Calculated properties

[r2SCAN] Sn4Zn3AgCa2 in P-4m2: CIELAB lightness L* = 78, CIELAB red-green coordinate a* = 0.00, colour coordinate b* = -6, C*ab = 6
[r²SCAN + SOC] SrBiGaO4 in Cmcm, holes: thermoelectric power at 900 K and a carrier density of 1e+18 cm⁻³ = 782 uV/K, thermoelectric power at 900 K and a carrier density of 1e+19 cm⁻³ = 583 uV/K, thermoelectric power at 900 K and a carrier density of 1e+20 cm⁻³ = 385 uV/K, thermoelectric power at 900 K and a carrier density of 1e+21 cm⁻³ = 189 uV/K
[r2SCAN] CaMgSn in P4/nmm: rms thermal displacement of Ca atoms parallel to c at 298 K = 0.107 Å, Ca RMS displacement ⊥ c at 298 K = 0.117 Å, rms thermal displacement of Mg atoms parallel to c at 298 K = 0.107 Å, Mg RMS displacement ⊥ c at 298 K = 0.103 Å, rms thermal displacement of Sn atoms parallel to c at 298 K = 0.096 Å, Sn RMS displacement ⊥ c at 298 K = 0.095 Å
[r²SCAN+rVV10] TaPNCl7 in P2_1/c, neutral P-site vacancy (VP), at the P-rich extreme: defect formation energy without geometry optimisation = 10.69 eV, change in total magnetic moment = 1 μB
[r2SCAN] CuBaN in P4_2/mmc: ΔEf = -0.39 eV per atom
[r2SCAN] Sn3Y2 in P4/m: Y 4d partial density of states at the Fermi level per eV per Y atom = 0.45, Sn 5s partial density of states at the Fermi level per eV per Sn atom = 0.043, Sn 5p partial density of states at the Fermi level per eV per Sn atom = 0.28
[r2SCAN] Na3PO4 in Pmn2_1: m*_DOS (electrons) = 0.52 m0, effective density of states for electrons at room temperature = 9.5e+18 cm⁻³, energy separation to the next conduction band = 2.25 eV, mh* = 20 m0, valence band DOS mass = 20 m0, NV (300 K) = 2.2e+21 cm⁻³
[PET-MAD-S 1.6 (machine-learned potential)] AgLuFr2I5Br in I4mm: V/N = 42.3 A^3/atom
[r²SCAN+rVV10 with HSE06 band edges] rock-salt SrSe, native Se interstitial (Se_{i}): trap level Et − Ev (2+/+) = 0.15 eV, trap depth Ec − Et (2+/+) = 2.91 eV, trap level Et − Ev (+/0) = 0.36 eV, trap depth Ec − Et (+/0) = 2.70 eV, trap level Et − Ev (0/2−) = 2.98 eV, trap depth Ec − Et (0/2−) = 0.09 eV
[r²SCAN+rVV10 shifted to the HSE06 gap] GaBeRbBr4 in P2_1/m: refractive index n along [010] at λ = 589 nm = 1.94, refractive index n for 589 nm light polarised almost normal to the a–b plane = 1.99, real part of the refractive index at 589 nm with the electric field 4° off the a axis = 2.02
[r2SCAN] Mg2NbIn4 in I4/mmm: ε2 at 0.5 eV excluding the intraband (Drude) term = 48, ε2 at 0.75 eV excluding the intraband (Drude) term = 34, ε2 at 1 eV excluding the intraband (Drude) term = 18, ε2 at 1.25 eV excluding the intraband (Drude) term = 13, ε2 at 1.5 eV excluding the intraband (Drude) term = 13, ε2 at 2 eV excluding the intraband (Drude) term = 18
[r2SCAN] Fe2Ce2O5S2 in I4/mmm: largest magnetic moment from the spin density integrated over an atomic sphere = 3.48 μB
[r²SCAN+U] MnCu3Li4O8 in R-3m: magnetic moment per atom = 0.00 μB per atom
[r2SCAN] GaMnCrTa in F-43m: ΔEf = -0.11 eV per atom
[r2SCAN] Zn3Au4Cu4 in Immm: real dielectric function ε1(633 nm) = -16, dielectric loss factor ε″ at 633 nm wavelength = 5.7
[r2SCAN] amorphous Cu–Nb–Ni–Ti–Zr (25 at.% Cu, 18.8 at.% Nb, 18.8 at.% Ni, 18.8 at.% Ti and 18.8 at.% Zr) (remark: a learned potential made the glass; this method failed its lab check): thermal conductivity at room temperature = 5.34 W/mK, electronic thermal conductivity κe at room temperature = 4.64 W/mK, vibrational thermal conductivity at room temperature = 0.70 W/mK
[HSE06] ordered AgCd0.5Zn1.5GaS4 in P1, Zn-site vacancy (VZn), 1a site at (0.49, 0.83, 0.76) (remark: further charges may be stable): trap level Et − Ev (2+/0) = 0.43 eV, trap depth Ec − Et (2+/0) = 2.23 eV, trap level Et − Ev (0/−) = 0.77 eV, trap depth Ec − Et (0/−) = 1.89 eV, trap level Et − Ev (−/2−) = 0.78 eV, trap depth Ec − Et (−/2−) = 1.89 eV
[r²SCAN with HSE06 band edges] double perovskite DyBa2SbO6, Sb-site vacancy (VSb) (remark: 4f levels left out): trap level Et − Ev (3+/2+) = 1.28 eV, trap depth Ec − Et (3+/2+) = 4.36 eV, trap level Et − Ev (−/4−) = 2.31 eV, trap depth Ec − Et (−/4−) = 3.33 eV
[AM05] L12 Ni3Fe in Pm-3m: magnetic moment per atom = 1.18 μB per atom [measured: saturation moment per atom 1.22 μB (single crystal, 300 K, atomically ordered, volume magnetization)]
[r²SCAN+rVV10] Cs2Sb4S7 in P21/c: centre of gravity of the occupied S 3p states with respect to the top of the valence band = -2.08 eV
[r2SCAN] Sn2Ga2AgLiSe8 in Imm2: ΔEf = -0.56 eV per atom
[HSE06 + SOC] Zn2Cu2Ca3As4 in P-3m1, positive charge carriers (holes): thermoelectric power at 600 K and a carrier density of 1e+18 cm⁻³ = 446 uV/K, thermoelectric power at 600 K and a carrier density of 1e+19 cm⁻³ = 268 uV/K, thermoelectric power at 600 K and a carrier density of 1e+20 cm⁻³ = 112 uV/K
[r2SCAN] Cu3RhNi2 in P2_1/m: Vzz(Rh) = 1.97 ×10²¹ V/m², EFG asymmetry (Rh) = 0.49
[PBEsol+U] SrMnSbF in P4/nmm: electronic dielectric constant = 7.77, ionic permittivity = 7.69, optical index n = 2.79, refractive index anisotropy (Δn) = 0.618, below-gap reflectance = 0.223, high-frequency polarizability α∞ = 14.6 Å³ per formula unit